DFT results

1. Y2ZnN (space group Cmcm): r2SCAN unit cell volume 301.0 Å³, number of atoms in the cell 16